{"compound": "cubic cesium hexabromotungstate(IV) (Cs₂WBr₆)", "space_group": "Fm3̄m, no. 225", "method": "r²SCAN+rVV10", "formation energy from the elements [eV per atom]": -1.3, "experiment": "formation enthalpy -1132 kJ/mol (single crystal, 298 K)"}
{"compound": "trigonal AuAg₂In", "space_group": "P3̄m1, no. 164", "method": "DFT-PBEsol", "formation energy from the elements [eV per atom]": 0.0}
{"compound": "trigonal Ca₂SBr₂", "space_group": "P3̄m1, no. 164", "method": "r²SCAN+rVV10", "formation energy from the elements [eV per atom]": -2.4}
{"compound": "InTaS3I", "space_group": "Pca21", "method": "r²SCAN+rVV10", "formation energy from the elements [eV per atom]": -0.9}
{"compound": "trigonal Tl₂PbSe₂", "space_group": "P3̄m1, no. 164", "method": "HSE06+D3", "formation energy from the elements [eV per atom]": -0.5}
{"compound": "Tm4IrHg3", "space_group": "P4/mmm", "method": "DFT-r2SCAN", "formation energy from the elements [eV per atom]": -0.7}
{"compound": "FrCl3", "space_group": "R-3m", "method": "r²SCAN+rVV10", "formation energy from the elements [eV per atom]": -1.3}
{"compound": "monoclinic ReO₃Br", "space_group": "Cm, no. 8", "method": "r²SCAN+rVV10", "formation energy from the elements [eV per atom]": -1.3}
{"compound": "LaMoSbO6", "space_group": "P-421m", "method": "DFT-r2SCAN", "formation energy from the elements [eV per atom]": -2.4}
{"compound": "cubic Ba₂ZnCl₆", "space_group": "Fm3̄m, no. 225", "method": "r²SCAN+rVV10", "formation energy from the elements [eV per atom]": -2.5}
{"compound": "tetragonal TiMo₂", "space_group": "I4/mmm, no. 139", "method": "DFT-PBE", "formation energy from the elements [eV per atom]": -0.2}
{"compound": "rhombohedral InSnTe₂", "space_group": "R3̄m, no. 166", "method": "DFT-r2SCAN", "formation energy from the elements [eV per atom]": -0.3}